First-principles data

CsRbHfWB2O9 (P21) | r²SCAN | theoretical density 4.55 g/cm³ | atomisation energy per atom 6.31 eV per atom